Q: What does HSE06 hybrid DFT give for MoMgCsCl₆ (space group No. 149)?
A: The calculated minimum direct band gap is 4.12 eV.

Q: What does r2SCAN meta-GGA give for Sc5Ru4Cu (space group P4/mmm)?
A: The ρλ figure of merit along the worst transport axis is 11.2 ×10⁻¹⁶ Ω m².

Task: estimate the GGA-PBEsol result for In₂SrBa₂O₆ (space group No. 12) (remark: doubtful).
Answer: harmonic average of the effective mass of holes over crystal directions 2.216 m₀

Q: What does r2SCAN meta-GGA give for ordered Ga₀.₇₅Al₀.₂₅N (space group No. 6)?
A: The rigidity modulus is 118 GPa and the Young modulus is 296 GPa.

Task: estimate the r2SCAN+rVV10 result for SnSr₃S₄ (space group No. 25).
Answer: cell volume per atom 26.7 Å^3/atom

Task: estimate the r2SCAN meta-GGA result for CoFeY (space group No. 74).
Answer: unscreened Drude ħω_p 3.46 eV, minimum principal-axis bare plasma energy ħω_p,min 3.27 eV, lowest plasmon frequency 13.99 eV, plasmonic FOM (−Re ε/Im ε) at 633 nm 0.12, total solar absorptance of an opaque surface 41 % and visible transmittance T_vis at a film thickness of 10 nm 21 %

Q: What does r2SCAN with HSE06 band edges give for the Se_{Zn} defect in Ga₂ZnSe₄ (space group No. 111)?
A: The trap level Et − Ev (1−/2−) is 1.91 eV and the trap depth Ec − Et (1−/2−) is 0.26 eV.

Q: What does r2SCAN meta-GGA give for V₃CrS₆ (space group No. 1)?
A: The cell volume per atom is 17.2 Å^3/atom.